Simulation summary

compound & symmetry & case & theory & remark & result \\
\hline
triclinic CoCrPaO$_6$ & P-1, no. 2 & - & r2SCAN+U & - & magnetisation 0.42 T \\
orthorhombic Sc$_2$SeS$_2$ & Immm, no. 71 & vacant S site & r2SCAN with HSE06 band edges & further charges may be stable & emission width at 300 K (hole capture at charge +1) 0.41 eV \\
Ni2HfGe & Fm-3m & - & DFT-r2SCAN & - & formation energy -0.48 eV per atom \\
Sn2GeZnSe4 & Pm & - & r2SCAN+rVV10 & - & volume 26.3 Å³ per atom \\
AuPO4 & C2/c & holes & HSE06 + spin-orbit coupling & - & Seebeck coefficient at 300 K (doping 1e+18 per cm³) 766 μV/K; Seebeck coefficient at 300 K (doping 1e+19 per cm³) 568 μV/K; Seebeck coefficient at 300 K (doping 1e+20 per cm³) 371 μV/K; Seebeck coefficient at 300 K (doping 1e+21 per cm³) 179 μV/K \\
monoclinic Y$_6$Sn$_2$SbTe$_3$ & C2/m, no. 12 & - & r2SCAN+rVV10 & - & unscreened plasma energy of free electrons 3.04 eV; least unscreened plasma energy over polarisations 2.93 eV; lowest plasmon 0.70 eV; width of clear window above plasmon 0.00 eV; sunlight absorbed by an opaque piece 62 %; daylight through a 10 nm film 39 % \\
orthorhombic Sr$_3$LaTi$_4$O$_{12}$ & Amm2, no. 38 & - & r2SCAN+U & - & electrons per atom (filled shells, O 2p) 5.0; band centre from the Fermi level (filled shells, O 2p) -5.28 eV \\
orthorhombic SmTiO$_3$ & - & - & r2SCAN+U & without LO-TO splitting & highest zone-center phonon frequency 648 cm⁻¹ \\
MoCr2Pt8 & C2/m & - & r2SCAN + spin-orbit coupling & - & orbital moments (spins along b, Cr) 0.071 μB \\
tetragonal CaCu$_4$P$_2$ & P4$_2$/mnm, no. 136 & neutral vacant Cu site, Cu-rich growth conditions & DFT-r2SCAN & - & formation energy 0.53 eV \\
monoclinic MgIn$_2$Se$_2$Te$_2$ & C2, no. 5 & -1.2% (001) biaxial strain & DFT-r2SCAN & - & hole mass (harmonic mean over directions) 0.311 m_e; energy relative to the unstrained cell 1.909 meV/atom; mean in-plane stress, positive in tension -0.785 GPa \\
tetragonal Rb$_2$SbH & I4mm, no. 107 & - & derived from HSE06, and from the study of doping limits (r2SCAN+rVV10, against HSE06's band edges) & - & span between the two doping limits 0.92 eV \\
orthorhombic Ba$_2$IrO$_3$ & Immm, no. 71 & - & DFT-PBEsol & - & lowest optical phonon at the zone centre (negative if imaginary) 83.10 cm⁻¹ \\
monoclinic GdTa$_3$O$_9$ & P2$_1$/m, no. 11 & - & DFT-HSE06 & - & computed least direct gap 5.06 eV; computed band gap with spin-orbit coupling 4.84 eV \\
SrYAgTe3 & Cmcm & - & PET-OMAD-S+D3(BJ) (machine-learned potential) & - & lowest optical phonon at the zone centre (negative if imaginary) 34.88 cm⁻¹ \\
cubic Zn$_4$P$_6$N$_{12}$Te & I-43m, no. 217 & conduction electrons & r2SCAN + spin-orbit coupling & - & Seebeck coefficient at 600 K (doping 1e+18 per cm³) -672 μV/K; Seebeck coefficient at 600 K (doping 1e+19 per cm³) -474 μV/K; Seebeck coefficient at 600 K (doping 1e+20 per cm³) -279 μV/K; Seebeck coefficient at 600 K (doping 1e+21 per cm³) -111 μV/K \\
ScHf2Ga9 & P4/mmm & - & DFT-r2SCAN & - & permittivity at 633 nm (ε1) -4.5; permittivity at 633 nm (ε2) 21 \\
rhombohedral Tl$_6$TaCl$_{12}$ & R-3, no. 148 & - & r2SCAN+rVV10 & - & site moments (Tl) 0.03 μB \\
monoclinic C$_{14}$H$_{12}$N$_2$NiO$_2$ & P2$_1$/c, no. 14 & - & r2SCAN+rVV10 shifted to the HSE06 gap & - & refractive index at long wavelengths 1.94; electronic permittivity 3.75; refractive index at 589 nm 2.03; birefringence at long wavelengths 0.624; birefringence at 589 nm 0.739; Abbe number 12 \\
trigonal MgSiTeO$_6$ & P-31c, no. 163 & at T = 600 K & DFT-r2SCAN & - & cubic forces at classical thermal displacements percent of harmonic 15; four phonon percent of heat carrying phonons scattering 7; tunnelling percent of conductivity 6 \\
orthorhombic MgHf$_2$ZrN$_4$ & Imma, no. 74 & - & DFT-r2SCAN & - & states at the Fermi level 0.21 per eV per atom \\
FeSi-type cobalt monosilicide & - & temperature: 300, doping: 20 & DFT-r2SCAN & - & conductivity mass with 10²⁰ electrons per cm³ at 300 K 0.79 mₑ; complexity factor with 10²⁰ electrons per cm³ at 300 K 1.6; conductivity mass with 10²⁰ holes per cm³ at 300 K 2.38 mₑ; complexity factor with 10²⁰ holes per cm³ at 300 K 4.7 \\
β-AgVO3 & Cm & (100) surface, ending in half a plane of Ag over O and O and, on the other side, ending in half a plane of Ag over O & DFT-r2SCAN & - & mean surface energy 0.38 J/m²; mean tensile surface stress averaged over directions -0.1 N/m \\
ZrIr7 & Fm-3m & - & LAK & - & density of states within about 0.2 eV of the Fermi level 0.705 states/eV per atom \\
Cd3SnSe4 & I-42m & - & DFT-PBEsol & - & mean electron effective mass 0.30 electron masses \\
trigonal CaMg$_5$As$_4$ & P-3m1, no. 164 & (10-10) surface plane, a half layer of CaMg termination above Mg$_2$As$_2$, from the bulk band edges & DFT-HSE06 & - & surface ionization energy 3.58 eV \\
Sr2SnGe2 & P4/mbm & - & DFT-r2SCAN & - & elastic constant (C11) 63.0 GPa; elastic constant (C12) 35.2 GPa; elastic constant (C13) 24.4 GPa; elastic constant (C33) 99.2 GPa; elastic constant (C44) 36.5 GPa; elastic constant (C66) 26.8 GPa \\
MnAs2Se4 & C2/m & - & r2SCAN+rVV10 & - & hole mass (along b) 0.68 m_e; hole mass (at 9° from the normal to the bc plane) 0.91 m_e; hole mass (at 9° from c) 8.4 m_e \\
Ba2PbMoO6 & Cmc21 & (010) surface & DFT-r2SCAN & - & surface ionization energy 4.98 eV \\
Ru$_2$B$_3$/diamond(111) contact & - & - & DFT-r2SCAN & - & interface energy 3.40 J/m² \\
orthorhombic UTeS & Pnma, no. 62 & (001) surface plane, Te termination above U & DFT-r2SCAN & - & outer atoms move out from slab middle (Te) -0.25 Å \\
rhombohedral Mg$_3$Sb$_2$O$_8$ & R-3m, no. 166 & - & r2SCAN+rVV10 & doubtful & hole mass (harmonic mean over directions) 0.968 m_e \\